First-principles data

## SrCdOS (space group P63mc)
r²SCAN results
S_vib(50 K): 16.8 J/(mol K)
S_vib(100 K): 45.6 J/(mol K)
S_vib(200 K): 93.6 J/(mol K)
S_vib(298 K): 128.0 J/(mol K)
S_vib(600 K): 194.0 J/(mol K)
S_vib(1000 K): 244.4 J/(mol K)

## orthorhombic Zn2Pt2RhMgY3 (space group Amm2)
r²SCAN results
distance to the convex hull: 8 meV per atom
E_coh: 4.69 eV/atom
N(EF): 0.51 per eV per atom
unenhanced Sommerfeld coefficient γ: 10.71 mJ/(mol K²)
density: 8.51 g/cm³
spin-orbit-corrected formation energy per atom: -0.915 eV/atom

## cubic FeRe7 (space group Fm-3m), lattice fixed to that of Mn7Fe
PBEsol+DMFT results
electronic specific-heat coefficient γ: 11.456 mJ/(mol K²)

## tetragonal Ni2Dy5Sb (space group I4/mcm)
r²SCAN results
isochoric heat capacity CV at T = 50 K: 109.6 J/(mol K)
isochoric heat capacity CV at T = 100 K: 168.0 J/(mol K)
isochoric heat capacity CV at T = 200 K: 190.4 J/(mol K)
isochoric heat capacity CV at T = 298 K: 195.2 J/(mol K)
isochoric heat capacity CV at T = 600 K: 198.4 J/(mol K)
isochoric heat capacity CV at T = 1000 K: 199.2 J/(mol K)

## cubic NiCa2H6 (space group Fm-3m)
r²SCAN results
distance to the convex hull: 29 meV per atom
E_coh: 3.06 eV/atom
N(EF): 0.016 per eV per atom
unenhanced Sommerfeld coefficient γ: 0.36 mJ/(mol K²)
density: 2.80 g/cm³

## FeCoAs (space group P-62m)
r²SCAN results
S_vib(50 K): 6.3 J/(mol K)
S_vib(100 K): 26.1 J/(mol K)
S_vib(200 K): 63.3 J/(mol K)
S_vib(298 K): 90.0 J/(mol K)
S_vib(600 K): 140.1 J/(mol K)
S_vib(1000 K): 177.9 J/(mol K)

## CrB-type SrGe (space group Cmcm)
r²SCAN results
isochoric heat capacity CV at T = 50 K: 21.6 J/(mol K)
isochoric heat capacity CV at T = 100 K: 39.0 J/(mol K)
isochoric heat capacity CV at T = 200 K: 46.8 J/(mol K)
isochoric heat capacity CV at T = 298 K: 48.4 J/(mol K)
isochoric heat capacity CV at T = 600 K: 49.6 J/(mol K)
isochoric heat capacity CV at T = 1000 K: 49.8 J/(mol K)

## AlB2-type magnesium diboride (MgB2)
LDA results
directionally averaged linear coefficient of thermal expansion (CTE) at room temperature: 7.828 ppm/K
macroscopic Grüneisen parameter at room temperature: 1.271
molar heat capacity at constant pressure and 300 K: 48.45 J/(mol K)
standard entropy at 298.15 K: 32.85 J/(mol K)
measured: linear thermal expansion coefficient = 8.3 10⁻⁶/K (298 K, approximate value), heat capacity = 47.8 J/(mol K) (298 K), standard entropy = 8.6 cal/(mol K) (298 K)

## Fe2IrAl3 (space group P4/mmm), (110) surface, 4.1 Å film
PBEsol+DMFT results
electronic specific-heat coefficient γ: 98.70 mJ/(mol K²)

## orthorhombic SnLa4GeO (space group Cmcm)
r²SCAN results
distance to the convex hull: 74 meV per atom
E_coh: 5.13 eV/atom
N(EF): 0.74 per eV per atom
unenhanced Sommerfeld coefficient γ: 12.18 mJ/(mol K²)
density: 6.30 g/cm³
spin-orbit-corrected formation energy per atom: -1.461 eV/atom

## orthorhombic VSnO4 (space group Cmmm)
r²SCAN+U results
S_vib(50 K): 3.6 J/(mol K)
S_vib(100 K): 18.6 J/(mol K)
S_vib(200 K): 59.4 J/(mol K)
S_vib(298 K): 98.4 J/(mol K)
S_vib(600 K): 186.0 J/(mol K)
S_vib(1000 K): 258.0 J/(mol K)

## amorphous Co60Hf19B16Si5
r²SCAN results
remark: a learned potential made the glass
phonon entropy at room temperature: 3.38 k_B per atom
ZPVE: 44.0 meV per atom